Task: estimate the PBEsol result for HgGa4Bi4Se (space group R3m) (remark: without LO-TO splitting).
Answer: maximum zone-center phonon frequency (no LO-TO splitting) 222 cm^-1

Q: What does LDA give for Cu6MgAl (space group P-6m2) (remark: doubtful: it includes the strain energy of another functional's geometry)?
A: The E_form is -0.1 eV atom⁻¹.

Q: What does r2SCAN give for DyCoGa (space group Pnma)?
A: The Dy 5d projected DOS at the Fermi level (states/eV per Dy atom) is 0.62, the Co 3d projected DOS at the Fermi level (states/eV per Co atom) is 0.69, the Ga 4s projected DOS at the Fermi level (states/eV per Ga atom) is 0.025 and the Ga 4p projected DOS at the Fermi level (states/eV per Ga atom) is 0.36.

Q: What does r2SCAN+rVV10 give for orthorhombic SiSe2(110) grown on tetragonal Si3Ge(210) [diamond structure (310)]?
A: The work of separation (WoS) is 0.27 J/m², the minimum atom–atom distance between film and substrate is 2.54 Å and the interface dipole Δ is -0.82 eV.

Task: estimate the r2SCAN result for CaPd5P (space group P4/mmm).
Answer: E_form -0.6 eV atom⁻¹

Task: estimate the r2SCAN result for La2Cu2Al3 (space group C2/m).
Answer: mean atoms-in-molecules (AIM) charge on La 1.16 e, mean atoms-in-molecules (AIM) charge on Cu -1.72 e and mean atoms-in-molecules (AIM) charge on Al 0.38 e

Q: What does DD-RSH-CAM give for a Bi(Ni) center in spinel nickel germanate (1/8 substitution) (remark: doubtful: the moment doesn't fit the electron count, so bands are partly filled on this k-mesh)?
A: The calculated width of the largest electronic gap close to EF is 2.688 eV, the calculated HOMO-LUMO energy gap ΔEHL is 0.000 eV, the net spin magnetic moment per cell is 13.75 μ_B and the max. atomic spin moment ms is 1.850 μ_B.

Q: What does r2SCAN give for Mg2AlTaN4 (space group Pmn21)?
A: The E_form is -1.3 eV atom⁻¹.

Q: What does r2SCAN+rVV10 give for the (10-11) surface of alpha-Mg3Bi2 (space group P-3m1) (ending in Mg over Bi, from the bulk band edges)?
A: The surface electron affinity χ is 3.4 eV.

Q: What does HSE12s give for a (110) slab of MgZrPtAg (space group F-43m) (7.0 Å slab)?
A: The calculated band gap is 0.0 eV.

Task: estimate the r2SCAN+U+rVV10 result for MnIn2Br6Cl2 (space group C2/m).
Answer: magnitude of e²qQ/h at the In site 149 MHz, highest ν_NQR(In) 24.3 MHz, Cl-site Vzz 15.9 ×10²¹ V/m², Cl-site field-gradient asymmetry parameter 0.46, magnitude of e²qQ/h at the Cl site 31.3 MHz and highest ν_NQR(Cl) 16.2 MHz

Q: What does r2SCAN+rVV10 give for AgHgBr3 (space group Cmc21)?
A: The electron effective mass along the c axis is 0.34 m_e, the electron effective mass along a is 0.40 m_e and the electron effective mass along [010] is 0.41 m_e.

Q: What does r2SCAN give for MoB2O6 (space group Pnma)?
A: The ΔE vs. competing phases is 41 meV/atom.

Q: What does r2SCAN + spin-orbit coupling give for p-type transport in Mg3Hf2TiN6 (space group C2/m) (remark: The undoped crystal's own electrons and holes change the coefficient by 10 μV/K or more up to 10¹⁸ per cm³ at 900 K, and the second set's often at heavier doping and lower temperature too. Those values hang on the gap, and on giving electrons and holes the same relaxation time. r2SCAN usually makes a gap too narrow. HSE06 gives these bands a gap of 1.73 eV)?
A: The thermoelectric power at 300 K and a carrier density of 1e+18 cm⁻³ is 489 μV K⁻¹, the thermoelectric power at 300 K and a carrier density of 1e+19 cm⁻³ is 300 μV K⁻¹, the thermoelectric power at 300 K and a carrier density of 1e+20 cm⁻³ is 155 μV K⁻¹ and the thermoelectric power at 300 K and a carrier density of 1e+21 cm⁻³ is 76 μV K⁻¹.

Task: estimate the r2SCAN+D4 result for a Tl(Cd) center (site 2 of 4) in ordered CdS0.75Te0.25 (space group Pm) (1/16 substitution).
Answer: net spin magnetic moment per cell 0.926 μ_B and max. atomic spin moment ms 0.189 μ_B

Q: What does r2SCAN+rVV10 give for C16H13BrO4 (space group P-1)?
A: The hull distance is 237 meV/atom, the cohesive energy of the solid is 5.11 eV atom⁻¹ and the density is 1.75 g/cc.